Task: estimate the r2SCAN result for Y₂NpN₄ in Pbam, no. 55.
Answer: shear modulus μ 85.3 GPa, elastic modulus 220 GPa, ν 0.29, D_calc 7.97 g/cc, bulk modulus under hydrostatic loading 173 GPa and universal anisotropy index (5G_V/GR + KV/KR − 6) 0.63

Q: What does r2SCAN give for Ni2Bi3 in R-3c?
A: The shear modulus μ is 34.8 GPa, the elastic modulus is 91.6 GPa, the ν is 0.32, the D_calc is 11.2 g/cc, the bulk modulus under hydrostatic loading is 83.1 GPa and the universal anisotropy index (5G_V/GR + KV/KR − 6) is 0.14.

Q: What does r2SCAN give for Mg₃HgS₄ in Pmn2₁, no. 31?
A: The shear modulus μ is 19.1 GPa, the elastic modulus is 51.8 GPa, the ν is 0.35, the D_calc is 3.55 g/cc, the bulk modulus under hydrostatic loading is 59.2 GPa and the universal anisotropy index (5G_V/GR + KV/KR − 6) is 0.12.

Task: estimate the r2SCAN result for Ca₂RhGa₂ in C2/m, no. 12.
Answer: shear modulus μ 26.5 GPa, elastic modulus 68.8 GPa, ν 0.30, D_calc 4.83 g/cc, bulk modulus under hydrostatic loading 55.0 GPa and universal anisotropy index (5G_V/GR + KV/KR − 6) 0.97

Q: What does r2SCAN give for Ru₅CuAl₆ in Immm, no. 71?
A: The shear modulus μ is 115 GPa and the elastic modulus is 290 GPa.

Q: What does r2SCAN give for Y₃NiPt₂Sn₃ in P6̄2m, no. 189?
A: The shear modulus μ is 59.1 GPa, the elastic modulus is 151 GPa, the ν is 0.28, the D_calc is 9.43 g/cc, the bulk modulus under hydrostatic loading is 112 GPa and the universal anisotropy index (5G_V/GR + KV/KR − 6) is 0.15.

Task: estimate the r2SCAN+rVV10 result for BeGeSb₂ in I4̄2d, no. 122.
Answer: shear modulus μ 41.7 GPa, elastic modulus 101 GPa, ν 0.22, D_calc 5.38 g/cc, bulk modulus under hydrostatic loading 59.9 GPa and universal anisotropy index (5G_V/GR + KV/KR − 6) 0.32

Task: estimate the r2SCAN+rVV10 result for (H₃O)₂SiF₆·2H₂O in P2₁/c, no. 14.
Answer: shear modulus μ 6.9 GPa, elastic modulus 18.5 GPa, ν 0.33, D_calc 2.05 g/cc, bulk modulus under hydrostatic loading 16.8 GPa and universal anisotropy index (5G_V/GR + KV/KR − 6) 4.3

Q: What does r2SCAN give for Ba₂GaSn₆ in Fm3̄m, no. 225?
A: The shear modulus μ is 10.3 GPa, the elastic modulus is 27.7 GPa, the ν is 0.34, the D_calc is 6.24 g/cc, the bulk modulus under hydrostatic loading is 29.6 GPa and the universal anisotropy index (5G_V/GR + KV/KR − 6) is 2.4.

Task: estimate the r2SCAN result for C15 ZrCo₂.
Answer: shear modulus μ 76.0 GPa, elastic modulus 198 GPa, ν 0.30, D_calc 8.29 g/cc, bulk modulus under hydrostatic loading 165 GPa and universal anisotropy index (5G_V/GR + KV/KR − 6) 0.16
As measured, ZrCo2 (Fd-3m) has a density of 8.46 g/cm³ and a bulk modulus of 153 GPa.

Q: What does r2SCAN give for Ca₂Pt₃Ge in R3̄m, no. 166?
A: The shear modulus μ is 50.2 GPa, the elastic modulus is 133 GPa, the ν is 0.33, the D_calc is 11.1 g/cc, the bulk modulus under hydrostatic loading is 129 GPa and the universal anisotropy index (5G_V/GR + KV/KR − 6) is 0.97.

Task: estimate the r2SCAN+U result for NiMn(PO₄)₂ in R3, no. 146.
Answer: shear modulus μ 70.8 GPa, elastic modulus 180 GPa, ν 0.27, D_calc 3.69 g/cc, bulk modulus under hydrostatic loading 133 GPa and universal anisotropy index (5G_V/GR + KV/KR − 6) 0.00